Simulation summary

GFN1-xTB (tight binding) run on ZrGeSi4N8 (Pm) finished: unit-cell volume (14 atoms) = 167.5 Å³
DFT (PBEsol) run on Hf2Pd2LiAg (Amm2) finished: unit-cell volume (12 atoms) = 202.0 Å³